Calculated properties

Crystal  Space group  Functional  Result
Rb2Li2ThTe4  C2/m  r2SCAN+rVV10  elastic constant C44 10.3 GPa; elastic constant C55 13.7 GPa; elastic constant C66 17.7 GPa; elastic constant C15 0.5 GPa; elastic constant C25 -0.3 GPa; elastic constant C35 1.3 GPa
Sc4CSe2  Cmmm, #65  r2SCAN  elastic constant C44 46.9 GPa; elastic constant C55 71.4 GPa; elastic constant C66 46.7 GPa
Ba3GaGe3  Imm2  r2SCAN  elastic constant C11 76.3 GPa; elastic constant C12 21.2 GPa; elastic constant C13 12.4 GPa; elastic constant C22 71.9 GPa; elastic constant C23 22.4 GPa; elastic constant C33 71.5 GPa
AlScMgS4  Imma, #74  r2SCAN  elastic constant C44 50.0 GPa; elastic constant C55 50.7 GPa; elastic constant C66 31.7 GPa
CuPt3Ni2  P4/mmm, #123  r2SCAN  elastic constant C11 365 GPa; elastic constant C12 140 GPa; elastic constant C13 187 GPa; elastic constant C33 271 GPa; elastic constant C44 118 GPa; elastic constant C66 72.6 GPa
Cu6La4CaS10  P-1, #2  r2SCAN  elastic constant C45 -3.0 GPa; elastic constant C46 4.9 GPa; elastic constant C56 -2.4 GPa
Ta2CrCa2O8  P-1, #2  r2SCAN+U  elastic constant C45 8.9 GPa; elastic constant C46 1.8 GPa; elastic constant C56 0.4 GPa
ZnAg7F12  R-3, #148  r2SCAN  elastic constant C11 35.9 GPa; elastic constant C12 17.3 GPa; elastic constant C13 16.1 GPa; elastic constant C33 30.0 GPa; elastic constant C44 6.6 GPa; elastic constant C14 0.9 GPa